First-principles data

Calculations on a (111)-oriented B2 IrY surface (terminated by half a layer of Ir over Y) with DFT (r2SCAN) yield a work function of 3.3 eV.